DFT results

Na3Ce3ThS8 (#166) / r2SCAN+rVV10 / average volume per atom: 26.2 Å3/atom
MnPo (#216) / HSE06+D3 / magnetic moment: 0.00 μB per atom
calcite-type InBO3 (#167), substitutional nitrogen impurity at the oxygen site (N_O) / r2SCAN with HSE06 band edges / no. of unpaired e⁻ (charge 0): 1 / no. of unpaired e⁻ (charge -1): 0.00
CaZrP2 (#166) / r2SCAN / color coordinate L*: 71 / color coordinate a*: 0.00 / CIE b*: 19 / CIELAB chroma: 19
NbVFe (#74) / r2SCAN (remark: metallic, and in good metals electrons carry most of the heat) / ratio of bulk modulus to shear modulus: 2.29 / P-wave velocity VP: 5.92 km/s / shear sound velocity: 3.11 km/s / average elastic wave velocity vm: 3.48 km/s / Debye characteristic temperature: 427 K / minimum lattice thermal conductivity: 1.2 W m⁻¹ K⁻¹
KSmP2S6 (P21) / r2SCAN (remark: signs depend on the cell's orientation) / electro-optic coefficient r52: -0.13 pm/V / electro-optic coefficient r63: 0.02 pm/V
Sn3TaTeSe7 (#6) / HSE06+D3(BJ) / enthalpy of formation: -0.46 eV atom⁻¹
Nb4InB2As (#187) / r2SCAN / Vzz(In): -21.3 ×10²¹ V/m² / EFG asymmetry parameter η at the In site: 0.00 / absolute value of eQV_zz/h at the indium nucleus: 397 MHz / highest nuclear quadrupole resonance frequency of indium: 66.2 MHz / Vzz(B): 0.04 ×10²¹ V/m² / Vzz(As): -3.54 ×10²¹ V/m²
Ba5Bi2O2 (#123) / MS1 / enthalpy of formation: -1.77 eV atom⁻¹
Mg3Al2Si3O12 (Ia-3d) / r2SCAN / highest polar longitudinal optical phonon frequency: 1057 cm-1
RbKAs3 (#69) / r2SCAN+rVV10 / effective mass of electrons: 0.65 m_e
CsCaAlTe3 (#63) / r2SCAN+rVV10 / convex hull distance ΔE_hull: 27 meV per atom / cohesive energy Ec: 3.66 eV atom⁻¹ / ρ_calc: 4.32 g cm⁻³ / DFT+SOC formation energy: -1.274 eV atom⁻¹
Ba2CaB2Se4O2 (#2) / r2SCAN / theoretical Eg^dir: 3.134 eV
TeI4 (I41/amd) / HSEsol / theoretical energy band gap: 2.45 eV
Ge-I, substitutional phosphorus (P_Ge) / r2SCAN with HSE06 band edges / (+/0) thermodynamic transition level above the valence band edge: 0.74 eV / (+/0) thermodynamic transition level below the conduction band edge: 0.02 eV; vs expt.: Ge (Fd-3m): defect level below the conduction band = 0.0126 eV (for P, donor, substitutional), defect level below the conduction band = 12 meV (for P, donor ground state)
NbOI2(401) surface (#5), I termination above I, NbO, I and NbO / r2SCAN+rVV10 / γ_surf: 0.34 J/m2